Simulation summary

MACE-MPA-0 (machine-learned potential) gives ordered Zr0.5Hf0.5N (#187) an elastic modulus C44 of 126.8 GPa, a Poisson's ratio ν_H in the Hill approximation of 0.248, a longitudinal acoustic velocity (polycrystalline average) of 6.589 km/s, a transverse sound velocity v_t of the polycrystalline aggregate of 3.812 km/s and an elastic Debye temperature θ_D of 550.9 K.